DFT results

Within anisotropic Eliashberg theory in r2SCAN, trigonal Tc$_{15}$VZr$_{4}$MgSc$_{3}$ (space group No. 156) (spin-orbit: if heavy) is found to have a T$_{c}$ (anisotropic Eliashberg, r2SCAN, any SOC correction included) of 10.0 K.